## KBaNpS4 [I4mm]
r2SCAN+rVV10 results
nearest neighbours (Np–S): 2.49 Å
nearest neighbours (Ba–S): 3.10 Å
nearest neighbours (K–S): 3.10 Å

## Ni2PdTe4 [Fd-3m]
r²SCAN results
nearest neighbours (Ni–Te): 2.59 Å
nearest neighbours (Pd–Te): 2.60 Å

## AuBr2 [P-1]
r2SCAN+rVV10 results
nearest neighbours (Au–Br): 2.44 Å

## Sc12RuAl3 [P4/mmm]
r²SCAN results
nearest neighbours (Sc–Ru): 2.93 Å
nearest neighbours (Sc–Sc): 2.93 Å
nearest neighbours (Sc–Al): 3.10 Å

## Ba3Fe2RuO9 [P63mc]
r2SCAN+U results
nearest neighbours (Fe–O): 1.91 Å
nearest neighbours (Ru–O): 1.92 Å
nearest neighbours (Ba–O): 2.83 Å

## BaSnNb2O8 [C2/m]
r²SCAN results
nearest neighbours (Nb–O): 1.79 Å
nearest neighbours (Sn–O): 2.02 Å
nearest neighbours (Ba–O): 2.77 Å

## CrPd6Au5 [P2/m]
r²SCAN results
nearest neighbours (Cr–Pd): 2.77 Å
nearest neighbours (Pd–Au): 2.78 Å

## Bi6SnO12 [R-3]
r²SCAN results
nearest neighbours (Sn–O): 2.08 Å
nearest neighbours (Bi–O): 2.19 Å

## Zr2ZnAl [P4/mmm]
r²SCAN results
nearest neighbours (Zr–Al): 2.95 Å
nearest neighbours (Zr–Zn): 2.95 Å

## CaRu2Ge2 [Fddd]
r²SCAN results
nearest neighbours (Ru–Ge): 2.37 Å
nearest neighbours (Ca–Ge): 3.25 Å

## ZnS2O6·6H2O [P-1]
r2SCAN+rVV10 results
nearest neighbours (H–O): 0.97 Å
nearest neighbours (S–O): 1.46 Å
nearest neighbours (Zn–O): 2.07 Å

## Eu3WO6(BO3) [P6_3]
r²SCAN results
nearest neighbours (B–O): 1.38 Å
nearest neighbours (W–O): 1.90 Å
nearest neighbours (Eu–O): 2.31 Å

## K2MnU3O12 [R-3m]
r2SCAN+U results
nearest neighbours (Mn–O): 1.88 Å
nearest neighbours (U–O): 1.98 Å
nearest neighbours (K–O): 3.20 Å

## AgGa4Te7 [Pmn21]
r2SCAN+rVV10 results
nearest neighbours (Ga–Te): 2.60 Å
nearest neighbours (Ag–Te): 2.69 Å

## C13H9CdN5S5 [P-1]
r2SCAN+rVV10 results
nearest neighbours (N–H): 1.07 Å
nearest neighbours (C–H): 1.08 Å
nearest neighbours (C–N): 1.17 Å
nearest neighbours (C–S): 1.63 Å
nearest neighbours (Cd–N): 2.26 Å

## CuAu2Sn4 [C2/m]
r²SCAN results
nearest neighbours (Cu–Au): 2.61 Å
nearest neighbours (Au–Sn): 2.77 Å
nearest neighbours (Cu–Sn): 2.81 Å

## Ba2SrCa7 [Cmmm]
r²SCAN results
nearest neighbours (Ca–Ca): 3.74 Å
nearest neighbours (Ba–Ba): 3.93 Å
nearest neighbours (Sr–Sr): 3.93 Å

## LaCu2Ga3 [P6/mmm]
r²SCAN results
nearest neighbours (Cu–Ga): 2.57 Å
nearest neighbours (La–Cu): 3.12 Å

## K2NaCaCl5 [Cmc21]
r2SCAN+rVV10 results
nearest neighbours (Na–Cl): 2.57 Å
nearest neighbours (Ca–Cl): 2.69 Å
nearest neighbours (K–Cl): 3.02 Å

## Ti6AuSn [Pm-3]
r²SCAN results
nearest neighbours (Ti–Ti): 2.51 Å
nearest neighbours (Ti–Au): 2.87 Å
nearest neighbours (Ti–Sn): 2.90 Å

## Cs2Mo3O9(TeO3) [P6_3]
r²SCAN results
nearest neighbours (Mo–O): 1.73 Å
nearest neighbours (Te–O): 1.88 Å
nearest neighbours (Cs–O): 3.05 Å

## Eu2O2(CN2) [P-3m1]
r²SCAN results
nearest neighbours (C–N): 1.23 Å
nearest neighbours (Eu–O): 2.29 Å

## La2Rh2GeSi [P4mm]
r²SCAN results
nearest neighbours (Rh–Si): 2.44 Å
nearest neighbours (Rh–Ge): 2.54 Å
nearest neighbours (La–Ge): 3.10 Å
nearest neighbours (La–Rh): 3.11 Å

## AuSn3P2 [I4/mmm]
r²SCAN results
nearest neighbours (Sn–P): 2.70 Å
nearest neighbours (Au–Sn): 2.80 Å

## Y2Au2Sn3 [Cmcm]
r²SCAN results
nearest neighbours (Au–Sn): 2.84 Å
nearest neighbours (Y–Au): 3.04 Å
nearest neighbours (Y–Sn): 3.19 Å

## AgAuSn [R-3m]
r²SCAN results
nearest neighbours (Ag–Au): 2.71 Å
nearest neighbours (Au–Sn): 2.89 Å

## MnGeF6 [Fm-3m]
r2SCAN+U results
nearest neighbours (Ge–F): 1.80 Å
nearest neighbours (Mn–F): 2.10 Å

## BaPt2SnSb [P2_1/m]
r²SCAN results
nearest neighbours (Pt–Sb): 2.69 Å
nearest neighbours (Pt–Sn): 2.71 Å
nearest neighbours (Ba–Pt): 3.30 Å

## CeInGa2I6 [R3]
r2SCAN+U results
nearest neighbours (Ce–I): 3.14 Å
nearest neighbours (Ga–I): 3.23 Å
nearest neighbours (In–I): 3.45 Å

## Cu2FeGeTe4 [I-42m]
r2SCAN+rVV10 results
nearest neighbours (Cu–Te): 2.54 Å
nearest neighbours (Fe–Te): 2.60 Å
nearest neighbours (Ge–Te): 2.65 Å

## Bi2O3 [Pm]
r²SCAN results
nearest neighbours (Bi–O): 2.14 Å

## Na3InCr2O6 [C2/m]
r2SCAN+U results
nearest neighbours (Cr–O): 2.04 Å
nearest neighbours (In–O): 2.17 Å
nearest neighbours (Na–O): 2.30 Å